Computed values

monoclinic MoNbW4 (C2/m); WC; unit cell volume: 192.2 Å³; number of formula units Z: 2
wurtzite magnesium telluride; DFT (PBEsol); unit cell volume: 133.6 Å³; number of formula units Z: 2; volume per atom: 33.41 Å³
Rb2PaCl6 (P-3m1); r²SCAN+rVV10; unit cell volume: 270.9 Å³; number of formula units Z: 1
triclinic Nb3Te5 (P1); r2SCAN meta-GGA; unit cell volume: 414.7 Å³; number of formula units Z: 2; volume per atom: 25.92 Å³
perovskite AlCTi3; DFT (PBEsol); unit cell volume (5 atoms): 70.98 Å³
rhombohedral RbSbSn (R3m); WC; unit cell volume (hexagonal axes): 343.3 Å³; number of formula units Z: 3; volume per atom: 38.15 Å³
PdCd3 (Pm-3m); DFT (PBE); unit cell volume (4 atoms): 76.34 Å³
orthorhombic Ge7Pb (Pmm2); DFT (PBE); unit cell volume: 416.5 Å³; number of atoms in the cell: 16; volume per atom: 26.03 Å³
tetragonal Pt3Sn (I4/mmm); r2SCAN meta-GGA; unit cell volume (Z = 4): 262.1 Å³; volume per atom: 16.38 Å³
tetragonal ClGd2O4Sc (I4mm); r2SCAN meta-GGA; unit cell volume: 267.0 Å³; number of formula units Z: 2
monoclinic Co2Ni5Ru5 (C2/m); PET-OMat-S (machine-learned potential); unit cell volume: 288.6 Å³; number of formula units Z: 2; volume per atom: 12.03 Å³
tetragonal AgCuZn2 (P4/mmm); DFT (PBEsol); unit cell volume: 54.47 Å³; number of atoms in the cell: 4
hexagonal Al9Co2Sr (P6/mmm); DFT (PBEsol); unit cell volume (12 atoms): 206.7 Å³
tetragonal BiLa2N (P4/nmm); r²SCAN+rVV10; unit cell volume: 219.8 Å³; number of atoms in the cell: 8; volume per atom: 27.47 Å³
monoclinic BaIn2O5Sr (Cc); r2SCAN meta-GGA; unit cell volume (Z = 4): 586.9 Å³; volume per atom: 16.30 Å³
α-strontium manganese trioxide (P63/mmc); r2SCAN meta-GGA; unit cell volume: 231.8 Å³; number of atoms in the cell: 20